formula; symmetry; theory; magnetic moment [μB/formula unit]
CeNi2F8; C2/m; r²SCAN+U; 0.00